Calculated properties

Compound	Symmetry	System	Theory	Result
Co₅Hf	F4̄3m, No. 216	-	r2SCAN meta-GGA	mean atomic volume 12.5 A^3/atom
CrMoV₂	Fm3̄m, No. 225	neutral vanadium monovacancy, 32-atom cell, μi = μi(pure element)	DFT (PBEsol)	ΔEf 3.70 eV
La₂SbSe	C2/m, No. 12	-	r2SCAN meta-GGA	mean atomic volume 31.8 A^3/atom
Cr₄InAgSe₈	F4̄3m, No. 216	absolute temperature 300 K	r2SCAN meta-GGA	phonon thermal conductivity (κph) 5.5 W/(m K); isotopically pure κph 5.6 W/(m K); polycrystalline lattice thermal conductivity (100 nm grain size) 2.7 W/(m K); lattice heat diffusivity 3.2 mm²/s; isochoric volumetric heat capacity 1.74 MJ/(m³ K); anharmonic phonon line width in % of frequency (heat-capacity-weighted average) 1.0
MgTe₂O₅	Pbcn, No. 60	Te on the Mg site	r2SCAN with HSE06 band edges	number of unpaired electrons in the +2 charge state 0.00; number of unpaired electrons in the 0 charge state 0.00; number of unpaired electrons in the -1 charge state 1; number of unpaired electrons in the -2 charge state 0.00
PtKO₆I	P312, No. 149	biaxial ε∥ = +0.75%, (112̄0) plane	DFT (PBEsol)	softest optical mode frequency at q = 0 (negative if unstable) 97.20 cm^-1; mean clamped-ion dielectric constant 4.244; directionally averaged long-wavelength refractive index 2.060
NiCo₂Ti₆	Fmmm, No. 69	-	r2SCAN meta-GGA	Ti 3d projected DOS at the Fermi level (states/eV per Ti atom) 0.70; Co 3d projected DOS at the Fermi level (states/eV per Co atom) 0.30; Ni 3d projected DOS at the Fermi level (states/eV per Ni atom) 0.47
beta-SnS	Cmcm	electrons	HSE06 with spin–orbit coupling	maximum S²σ/τ at 300 K 11 ×10¹⁰ W/(m K² s); maximum S²σ/τ at 600 K 41 ×10¹⁰ W/(m K² s); maximum S²σ/τ at 900 K 82 ×10¹⁰ W/(m K² s)